{"compound": "K2LiCoH6", "space_group": "P-3m1, No. 164", "method": "r2SCAN meta-GGA", "mean Bader basin volume (K) [Å³]": 22.1, "mean Bader basin volume (Li) [Å³]": 3.4, "mean Bader basin volume (Co) [Å³]": 11.4, "mean Bader basin volume (H) [Å³]": 11.3}
{"compound": "SrLaAgTe3", "space_group": "P2_1/m, No. 11", "method": "r2SCAN+rVV10", "mean Bader basin volume (Ag) [Å³]": 21.9, "mean Bader basin volume (Sr) [Å³]": 20.9, "mean Bader basin volume (La) [Å³]": 23.1, "mean Bader basin volume (Te) [Å³]": 45.4}